{"formula": "CsKRb2Mg4Bi4", "sg": "I4mm", "xc": "r2SCAN meta-GGA", "conventional cell volume [Å³]": 870.5, "number of formula units Z": 2}
{"formula": "V2MnCo3Si2", "sg": "Pn-3m", "xc": "r2SCAN meta-GGA", "conventional cell volume (16 atoms) [Å³]": 177.6}
{"formula": "Zn4SSeTe2", "sg": "Amm2", "xc": "DFT (PBEsol)", "conventional cell volume [Å³]": 387.1, "number of formula units Z": 2}
{"formula": "germanous oxide", "sg": "Cmce", "xc": "DFT-LDA", "conventional cell volume [Å³]": 217.9, "number of formula units Z": 8}
{"formula": "CdBr2", "sg": "Fm-3m", "xc": "LAK", "conventional cell volume (12 atoms) [Å³]": 349.6}
{"formula": "Pt3Ti2NiAl9", "sg": "R3", "xc": "SevenNet-l3i5 (machine-learned potential)", "conventional cell volume (hexagonal axes) [Å³]": 742.2, "number of formula units Z": 3, "volume per atom [Å³]": 16.49}
{"formula": "PdSe2O5", "sg": "C2/c", "xc": "rVV10", "conventional cell volume (Z = 4) [Å³]": 473.7}
{"formula": "RbLi2Bi", "sg": "R-3m", "xc": "WC", "conventional cell volume (hexagonal axes) [Å³]": 374.2, "number of atoms in the cell": 12, "volume per atom [Å³]": 31.18}